{"formula": "Cs2UI6", "sg": "P-3m1", "xc": "PET-OMat-S (machine-learned potential)", "conventional cell volume [Å³]": 461.8, "number of atoms in the cell": 9}
{"formula": "Te₅Se₃O₁₈", "sg": "No. 146", "xc": "rVV10", "conventional cell volume (hexagonal axes, 78 atoms) [Å³]": 1090}
{"formula": "Ba₂LaTaSe₆", "sg": "No. 148", "xc": "r2SCAN meta-GGA", "conventional cell volume (hexagonal axes, 30 atoms) [Å³]": 925.9, "volume per atom [Å³]": 30.86}
{"formula": "Ti₁₀Mn₇C₂", "sg": "No. 139", "xc": "r2SCAN meta-GGA", "conventional cell volume (38 atoms) [Å³]": 508.1}
{"formula": "Y3AlN2", "sg": "P63/mmc", "xc": "r2SCAN meta-GGA", "conventional cell volume (12 atoms) [Å³]": 220.9, "volume per atom [Å³]": 18.41}
{"formula": "Sc5InN6", "sg": "C2/m", "xc": "PET-MAD-S 1.6 (machine-learned potential)", "conventional cell volume (24 atoms) [Å³]": 276.1}
{"formula": "In2Al4N3As3", "sg": "Cm", "xc": "WC", "conventional cell volume (Z = 2) [Å³]": 424.6}
{"formula": "NiVTcO₇", "sg": "No. 148", "xc": "r2SCAN+U+rVV10", "conventional cell volume (hexagonal axes, Z = 6) [Å³]": 730.8, "volume per atom [Å³]": 12.18}